Computed values

RbHgIrCl<sub>6</sub> [P312] / r²SCAN+rVV10 / nearest neighbours (Ir–Cl) 2.34 Å / nearest neighbours (Hg–Cl) 2.69 Å / nearest neighbours (Rb–Cl) 3.22 Å
rhombohedral AuSr2Te [R-3m] / r²SCAN+rVV10 / bulk modulus 36 GPa
SnTeSe [P2<sub>1</sub>/m] / HSE06 with spin-orbit coupling / narrowing of HSE06's band gap by spin-orbit coupling 0.00 eV / band gap by HSE06 without spin-orbit coupling 0.00 eV
TaRu<sub>2</sub>Pt [P4/mmm] / r2SCAN / bulk modulus 303 GPa
Cu6Br5Cl [P3m1] / r²SCAN+rVV10 shifted to the HSE06 gap / calculated onset above band gap 0.05 eV / onset of direct absorption at 10 per μm 4.65 eV / direct absorption at 589 nm 0.00 per μm / efficiency of an ideal solar cell 0.5 μm thick by direct absorption 8.6 %
Cs<sub>2</sub>SnOS<sub>2</sub> [C2/m] / r²SCAN+rVV10 / nearest neighbours (Sn–O) 2.04 Å / nearest neighbours (Sn–S) 2.33 Å / nearest neighbours (Cs–O) 3.29 Å / nearest neighbours (Cs–S) 3.36 Å
Sr4Zr4O11 [Pm], at 300 K / r2SCAN / median free path (heat carriers) 13 nm / median speed (heat carriers) 3.0 km/s / median lifetime (heat carriers) 4.2 ps
Ba12As5N2 [C2/m] / r²SCAN+rVV10 / electrons outside the atoms per formula unit 0.26